{"compound": "NaInBr4", "space_group": "P3m1", "method": "PBE+D3(BJ)", "cell volume (Z = 1) [Å³]": 165.6}
{"compound": "Fe2Si2Sr", "space_group": "Fddd", "method": "DFT (r2SCAN)", "cell volume V (Z = 8) [Å³]": 720.4, "volume per atom [Å³]": 18.01}
{"compound": "CaRu2Si4Sr", "space_group": "Pm", "method": "DFT (r2SCAN)", "unit cell volume (8 atoms) [Å³]": 149.3}
{"compound": "fcc La", "space_group": "Fm-3m", "method": "DFT (r2SCAN)", "cell volume [Å³]": 146.8, "number of atoms in the cell": 4}
{"compound": "Cs9Au2", "space_group": "R-3", "method": "DFT (r2SCAN)", "unit cell volume (hexagonal axes) [Å³]": 3180, "number of atoms in the cell": 33, "volume per atom [Å³]": 96.37}
{"compound": "rhombohedral LiNbO3", "space_group": "R3c", "method": "MACE-MPA-0 (machine-learned potential)", "cell volume (hexagonal axes) [Å³]": 335.5, "number of atoms in the cell": 30}
{"compound": "In2SSeTe", "space_group": "Cm", "method": "DFT (r2SCAN)", "cell volume V [Å³]": 315.6, "number of atoms in the cell": 10}
{"compound": "Al5Ta", "space_group": "P6322", "method": "PET-OMat-S (machine-learned potential)", "cell volume (12 atoms) [Å³]": 195.7}
{"compound": "C6Hf4NbV", "space_group": "C2/m", "method": "hybrid DFT (HSE06)", "conventional cell volume (Z = 2) [Å³]": 277.9, "volume per atom [Å³]": 11.58}
{"compound": "As4In5Sb", "space_group": "I-4m2", "method": "DFT (r2SCAN)", "unit cell volume [Å³]": 595.8, "number of formula units Z": 2, "volume per atom [Å³]": 29.79}
{"compound": "HfN5NbTiZr2", "space_group": "Imm2", "method": "DFT (PBEsol)", "volume of the unit cell (Z = 2) [Å³]": 219.8}
{"compound": "LaNO2Zr", "space_group": "Pnma", "method": "DFT (r2SCAN)", "unit cell volume [Å³]": 281.6, "number of atoms in the cell": 20}
{"compound": "Al2Au8Ti", "space_group": "C2/m", "method": "DFT (r2SCAN)", "unit cell volume (Z = 2) [Å³]": 386.5}
{"compound": "Cs3S8TlW2", "space_group": "Pc", "method": "HSE06+D3", "volume of the unit cell [Å³]": 856.8, "number of formula units Z": 2}
{"compound": "CaAu4InGa2", "space_group": "R-3m", "method": "DFT (r2SCAN)", "unit cell volume (hexagonal axes) [Å³]": 492.5, "number of formula units Z": 3}
{"compound": "As4ClCsO6", "space_group": "P6/mmm", "method": "r2SCAN+rVV10", "cell volume (12 atoms) [Å³]": 225.4}